compound & space group & system & theory & result \\
\hline
C₁₂H₁₀O₂PbS₂ & P2₁/c & - & r²SCAN+rVV10 & hole effective mass along the b axis 0.89 m0; hole effective mass along the c axis 1.4 m0; mh* (⊥ bc plane) 38 m0 \\
ordered CuInTe₀.₅S₁.₅ & C2 & interstitial chlorine (Clᵢ) & r²SCAN, against HSE06's band edges & donor energy level below the bottom of the conduction band 0.51 eV; acceptor energy level EA measured from the top of the valence band 0.78 eV; depth of the defect's deepest level from the nearer band edge 0.51 eV \\